DFT results

Formula & Symmetry & System & Functional & Result \\
\hline
Cu$_2$Pd$_3$La$_2$ & Cmcm & - & PBEsol+DMFT at 600 K with a fixed double counting & magnetic-ion contribution to the states at the poorer edge of the DMFT gap (0 if there is no gap or a wide band sets it) 0.00 % \\
Co$_3$TcTh & P-6m2 & double counting: fixed, kelvin: 600 & PBEsol+DMFT at 600 K with a fixed double counting & magnetic-ion contribution to the states at the poorer edge of the DMFT gap (0 if there is no gap or a wide band sets it) 0.00 % \\
Sc2VFe3 & P63/mmc & double counting: fixed, bands: pbesol, kelvin: 600 & PBEsol+DMFT at 600 K with a fixed double counting & magnetic-ion contribution to the states at the poorer edge of the DMFT gap (0 if there is no gap or a wide band sets it) 0.00 % \\
LiTiFeGa & F-43m & double counting: fixed, bands: r2scan, kelvin: 600 & r2SCAN+DMFT at 600 K with a fixed double counting & magnetic-ion contribution to the states at the poorer edge of the DMFT gap (0 if there is no gap or a wide band sets it) 0.00 % \\
Th$_2$MnN$_4$ & I4/mmm & double counting: following, bands: pbesol, kelvin: 600 & PBEsol+DMFT at 600 K & magnetic-ion contribution to the states at the poorer edge of the DMFT gap (0 if there is no gap or a wide band sets it) 0.00 % \\
TiAl2 & Cmmm & - & PBEsol+DMFT at 600 K with a fixed double counting & magnetic-ion contribution to the states at the poorer edge of the DMFT gap (0 if there is no gap or a wide band sets it) 0.00 % \\
Co5AlSi2 & Pbam & - & PBEsol+DMFT at 600 K with a fixed double counting & magnetic-ion contribution to the states at the poorer edge of the DMFT gap (0 if there is no gap or a wide band sets it) 0.00 % \\
CoMoB & Pnma & - & r2SCAN+DMFT at 600 K with a fixed double counting & magnetic-ion contribution to the states at the poorer edge of the DMFT gap (0 if there is no gap or a wide band sets it) 0.00 % \\
Al$_2$Mn$_4$MoHf & P4/mmm & double counting: fixed, bands: pbesol, kelvin: 600 & PBEsol+DMFT at 600 K with a fixed double counting & magnetic-ion contribution to the states at the poorer edge of the DMFT gap (0 if there is no gap or a wide band sets it) 0.00 % \\
FeY$_6$Sb$_2$ & P-62m & - & PBEsol+DMFT at 600 K with a fixed double counting & magnetic-ion contribution to the states at the poorer edge of the DMFT gap (0 if there is no gap or a wide band sets it) 0.00 %; mean persistent Fe moment (DMFT) 0.67 μ_B \\
vanadium(IV) selenide (VSe$_2$) & Pa-3 & double counting: following, bands: r2scan, kelvin: 600 & r2SCAN+DMFT at 600 K & magnetic-ion contribution to the states at the poorer edge of the DMFT gap (0 if there is no gap or a wide band sets it) 46 % \\
Al$_8$Fe$_4$La & P1 & j: 0.79, double counting: fixed, kelvin: 600 & PBEsol+DMFT at 600 K with J = 0.79 eV and a fixed double counting & magnetic-ion contribution to the states at the poorer edge of the DMFT gap (0 if there is no gap or a wide band sets it) 0.00 % \\
Fe$_4$VTa & F-43m & j: 0.95, double counting: fixed, bands: r2scan, kelvin: 600 & r2SCAN+DMFT at 600 K with J = 0.95 eV and a fixed double counting & magnetic-ion contribution to the states at the poorer edge of the DMFT gap (0 if there is no gap or a wide band sets it) 0.00 % \\
copper(II) metasilicate (CuSiO$_3$) & P-1 & double counting: following, bands: r2scan, kelvin: 600 & r2SCAN+DMFT at 600 K & magnetic-ion contribution to the states at the poorer edge of the DMFT gap (0 if there is no gap or a wide band sets it) 60 % \\
V$_4$HfO$_6$ & C2 & - & PBEsol+DMFT at 600 K & magnetic-ion contribution to the states at the poorer edge of the DMFT gap (0 if there is no gap or a wide band sets it) 60 % \\
NbCoB & P-62m & double counting: fixed, kelvin: 600 & r2SCAN+DMFT at 600 K with a fixed double counting & magnetic-ion contribution to the states at the poorer edge of the DMFT gap (0 if there is no gap or a wide band sets it) 0.00 % \\